| Crystal | Symmetry | Method | Remark | Result |
|---|---|---|---|---|
| monoclinic BaCoTeO6 | C2 | r2SCAN+U | - | elastic constant (C46) -18.1 GPa |
| orthorhombic Rh6Al5Si | Immm | r2SCAN meta-GGA | - | elastic constant (C11) 347 GPa; elastic constant (C12) 192 GPa; elastic constant (C13) 136 GPa; elastic constant (C22) 245 GPa; elastic constant (C23) 192 GPa; elastic constant (C33) 348 GPa |
| triclinic Y6RuI10 | P-1 | r2SCAN+rVV10 | - | elastic constant (C24) -1.0 GPa; elastic constant (C25) -1.0 GPa; elastic constant (C26) -3.7 GPa; elastic constant (C34) -5.7 GPa; elastic constant (C35) -4.1 GPa; elastic constant (C36) 0.6 GPa |
| monoclinic YRuO4 | P2_1/c | r2SCAN meta-GGA | elastically unstable | elastic constant (C11) 228 GPa; elastic constant (C12) 116 GPa; elastic constant (C13) 101 GPa; elastic constant (C22) 317 GPa; elastic constant (C23) 120 GPa; elastic constant (C33) 336 GPa |